Calculated properties

formula, space group, method, spin-orbit-induced spin splitting in the valence band [meV], spin-splitting coefficient α_VB [eV Å], spin splitting of the conduction band [meV], CB spin-splitting coefficient α [eV Å]
monoclinic Ba2AsF7, C2/c, r2SCAN with spin–orbit coupling, 0.00, 0.00, 0.00, 0.00